Crystal  Symmetry  System  Theory  Lattice thermal conductivity [W/(m K)]  Isotopically pure lattice thermal conductivity [W/(m K)]  Lattice thermal conductivity in 100 nm grains [W/(m K)]  Lattice thermal diffusivity [mm²/s]  Isochoric heat capacity [MJ/(m³ K)]  Heat capacity weighted anharmonic linewidth percent of frequency
ZnAl2S4 (zinc thioaluminate)  I-4  at 600 K  r²SCAN  6.4  6.5  3.5  3.4  1.90  1.9
FeScIrO6  P-31c  at 300 K  r2SCAN+U  5.4  5.4  3.7  1.9  2.89  2.1